Computed values

## NbCoAl2 (P4/mmm)
PBEsol results
magnetic moment: 0.44 μB/formula unit

## malayaite (CaSnSiO5)
r2SCAN+rVV10 results
magnetic moment: 0.00 μB/formula unit

## BaDy2CuO5 (Pnma)
r2SCANh results
remark: in its own antiferromagnetic order; 4f moments left out
magnetic moment: 0.00 μB/formula unit

## manganese orthotellurate (R-3)
TPSS results
remark: not the ground state
magnetic moment: 15.0 μB/formula unit